spin-polarised G₀W₀@r2SCAN (with r2SCAN+U's spin-orbit coupling added) predicts that Mg3S4V (space group Cmmm) (start: r²SCAN) has a band gap by G0W0 from r2SCAN with spin-orbit coupling of 2.51 eV, a splitting of the conduction edge between the spins by G0W0 from r2SCAN with spin-orbit coupling of 0.00 eV and a margin from the conduction edge up to the lowest empty d level by G0W0 from r2SCAN with spin-orbit coupling of 0.29 eV.